DFT results

r2SCAN+U predicts that Cr2GdO8Y (I-4m2, #119) has an E above hull of 4 meV atom⁻¹ and a crystallographic density Dx of 4.95 g/cm^3.

r2SCAN with HSE06 band edges predicts that Hf3Rh5 on SiGe(001) (remark: this method failed its lab check) has an n-type barrier height of 0.69 eV and a p-type barrier height of 0.34 eV.

r2SCAN meta-GGA gives Cu4Ge3SnSr2 (P-4m2, #115) a Sr 4d contribution to N(EF) in states per eV per Sr atom of 0.34, a Cu 3d contribution to N(EF) in states per eV per Cu atom of 0.14, a Sn 5s contribution to N(EF) in states per eV per Sn atom of 0.076, a Sn 5p contribution to N(EF) in states per eV per Sn atom of 0.36, a Ge 4s contribution to N(EF) in states per eV per Ge atom of 0.049 and a Ge 4p contribution to N(EF) in states per eV per Ge atom of 0.52.

HSE06 hybrid DFT predicts that Nb2O5 (P212121, #19) has an ε∞ of 4.22, a refractive index of 2.05, a birefringence of 0.120, a sub-bandgap reflectance of 0.119 and an optical polarizability of 12.7 Å³ per formula unit. As measured, Nb2O5 (B, C2/c) has a refractive index of 2.64 (at 632.8 nm).

r2SCAN with spin–orbit coupling gives NbSe2Cl2 (P-1) (remark: The undoped crystal's own electrons and holes change the coefficient by 10 μV/K or more up to 10¹⁸ per cm³ at 900 K, and the second set's often at heavier doping and lower temperature too. Those values hang on the gap, and on giving electrons and holes the same relaxation time. r2SCAN usually makes a gap too narrow. HSE06 gives these bands a gap of 1.87 eV) a 600 K conductivity-to-relaxation-time ratio (undoped) of 0.00016 ×10¹⁸ per Ω m s and a 900 K conductivity-to-relaxation-time ratio (undoped) of 0.010 ×10¹⁸ per Ω m s.

PBEsol+DMFT at 600 K with a fixed double counting, paramagnetic predicts that VPd5 (I41/amd) (double counting: fixed, bands: pbesol, kelvin: 600) has a paramagnetic DMFT band gap of 0.0 eV, a mass enhancement m*/m from DFT+DMFT of 1.72, a DMFT Sommerfeld coefficient per mole of formula units of 29.7 mJ/(mol K²), a largest long-lived local moment along one axis in paramagnetic DMFT of 1.12 μB and a largest DMFT instantaneous on-site magnetic moment (z component) of 2.17 μB.

BEEF-vdW gives Ba2ZrFeO6 (Fm-3m) a min. optical phonon freq. at Γ (imag. as negative) of 118.6 cm⁻¹.

r2SCAN meta-GGA predicts that AgCoS2 (R-3m, #166) has a centre wavenumber of the strongest Raman band of 287 cm⁻¹, an area % of the strongest Raman peak of 100, a scattering efficiency of the strongest Raman-active phonon of 7400 ×10⁻⁹ per cm per sr, a Raman efficiency (total) of 7400 ×10⁻⁹ per cm per sr and an average high-frequency dielectric constant ε∞ of 12.69.

r2SCAN+rVV10 predicts that a (11-20)-oriented surface of CoCu2Ni3 (P3m1, #156) (6.2 Å thick film) has a magnetization M of 0.69 μ_B/atom.

DFT (PBEsol) gives SrBi2S6 (P-31m) a mean atomic volume of 27.3 Å3/atom.

r2SCAN meta-GGA predicts that BiSe2Ti (P-6m2, #187) (remark: doubtful) has a D(E) averaged from about 0.2 eV below to about 0.2 eV above EF of 0.318 states/eV per atom.

r2SCAN+rVV10 with HSE06 band edges gives CaCN2(11-20) grown on ZrS2(0001) a ΔEv (CaCN2 relative to ZrS2) of 0.95 eV and a ΔEc (CaCN2 relative to ZrS2) of 4.13 eV.